Calculated properties

eta-Ti$_{3}$Cu$_{3}$O(100), top layer half a plane of Cu$_{2}$O$_{2}$, then 2 Cu
functional: r²SCAN
scalar surface stress ½ Tr f (positive if tensile): 1.3 N/m

GeS (germanium(II) sulfide) (Pmma, #51), (103)-oriented surface, top layer S, then Ge, S and Ge
functional: r2SCAN+rVV10
scalar surface stress ½ Tr f (positive if tensile): 0.0 N/m

Ca$_{2}$YAu$_{3}$(110) (Cmmm, #65), top layer half a plane of Au, then Ca, Au and Y
functional: r²SCAN
scalar surface stress ½ Tr f (positive if tensile): 0.3 N/m

Ti3SiC2 (P63/mmc), (10-10) surface, ending in half a plane of TiSi over TiC
functional: r²SCAN
scalar surface stress ½ Tr f (positive if tensile): 0.9 N/m

CrAu$_{4}$(121) (I4/m, #87), top layer CrAu$_{4}$, then CrAu$_{4}$
functional: r²SCAN
scalar surface stress ½ Tr f (positive if tensile): 2.6 N/m

ZnRuO4 (P2/c), (001) surface, ending in O over O
functional: r²SCAN
scalar surface stress ½ Tr f (positive if tensile): -0.9 N/m

LaGa$_{2}$Al$_{2}$(101) (I4/mmm, #139), top layer half a plane of La, then Al
functional: r²SCAN
scalar surface stress ½ Tr f (positive if tensile): 0.9 N/m